DFT results

At the r2SCAN+rVV10 level, PbCdSbAs in Cc shows a conventional cell volume of 521.6 Å³ and a number of atoms in the cell of 16.
According to PET-OMat-S (machine-learned potential), RuW3N4 in P3m1 has a conventional cell volume (8 atoms) of 94.13 Å³.
At the SevenNet-0+D3(BJ) (machine-learned potential) level, GaInLu3N5 in Imm2 shows a conventional cell volume (Z = 2) of 245.7 Å³.
At the MS-B86bl level, MnFe2Si3 in Cmmm shows a conventional cell volume of 158.0 Å³ and a number of formula units Z of 2.